With r2SCAN, we obtain for trigonal BiTiSbO6 [P312, No. 149] (remark: signs depend on the cell's orientation) a second-order NLO tensor element d22 of -2.93 pm/V.